crystal, symmetry, case, method, result, experiment
CsRuHBr6, P-1, -, r2SCAN+rVV10, hole effective mass m_h* at 17° from the b* axis 3.5 m_0; effective mass of holes at an angle of 15° to [11−1] 8.4 m_0; effective mass of holes at an angle of 15° to [101] 27 m_0, -
C21H17ClFN3O2, P1, -, r2SCAN+rVV10, C 2p electron count per atom (filled states) 2.7; occupied C 2p band center relative to the valence band maximum -4.93 eV; H 1s electron count per atom (filled states) 0.7; occupied H 1s band center relative to the valence band maximum -5.55 eV; O 2p electron count per atom (filled states) 4.6; occupied O 2p band center relative to the valence band maximum -2.95 eV, -
RbIn3O5, Pnma, -, HSE06, calculated energy gap 3.0 eV, -
VPd2, Immm, "Pd–V exchange defect, charge: 0", r2SCAN, defect formation energy E_form of a closely spaced antisite pair 0.86 eV, -
U2Co2Al, P4/mbm, -, r2SCAN, magnetic moment on the uranium atom 1.59 μ_B; magnetic moment on the cobalt atom -0.63 μ_B, -
Hg4Zn4SeSTe6, P1, "+3.6% (001) biaxial strain, out-of-plane dimension fixed", HSE06, calculated minimum direct band gap 0.414 eV, -
MgH4O2Br2, C2/m, -, PBEsol, lattice parameter along the a axis 9.305 angstrom; cell parameter along the b axis 8.504 angstrom; unit cell dimension c 3.884 angstrom; crystallographic density D_x 2.612 g/cm^3; mean nearest-neighbour distance 1.388 angstrom; β (conventional cell) 114.4 degrees, -
BiSeBr, P21/m, -, vdW-DF-cx, calculated energy gap 1.1 eV, BiSeBr (Pnma): optical gap = 1.54 eV (light polarised E perpendicular to c)